Compound & Space group & Functional & Average of the 4 shortest interatomic distances from the Bi site [angstrom] \\
\hline
Li2CuBiS4 & Pc & r²SCAN & 2.510 \\